First-principles data

## ZrSe2 monolayer contacted by Ta2Se
r2SCAN+rVV10 results
unrelaxed work of separation W_sep: 0.417 J m⁻²
interfacial separation d_int: 3.08 Å
WF of the contact: 3.79 eV
vacuum level change (sheet-covered minus bare surface): 1.33 eV

## ZrSe3 monolayer contacted by Cd(0001)
r2SCAN+rVV10 results
remark: the sheet didn't stay whole
unrelaxed work of separation W_sep: 0.848 J m⁻²
interfacial separation d_int: 3.11 Å
WF of the contact: 3.90 eV
vacuum level change (sheet-covered minus bare surface): 1.34 eV

## monolayer SnSe on Ti(10-11)
r2SCAN+rVV10 results
remark: the sheet didn't stay whole
unrelaxed work of separation W_sep: 4.26 J m⁻²
WF of the contact: 4.06 eV
vacuum level change (sheet-covered minus bare surface): 0.159 eV

## monolayer WSi2N4 on Bi(0001)
r2SCAN+rVV10 results
unrelaxed work of separation W_sep: 0.248 J m⁻²
interfacial separation d_int: 3.54 Å
WF of the contact: 3.92 eV
vacuum level change (sheet-covered minus bare surface): -0.238 eV

## monolayer PtS2 on Ca2N
r2SCAN+rVV10 results
remark: the sheet didn't stay whole
unrelaxed work of separation W_sep: 2.34 J m⁻²
interfacial separation d_int: 2.23 Å
WF of the contact: 3.61 eV
vacuum level change (sheet-covered minus bare surface): 1.45 eV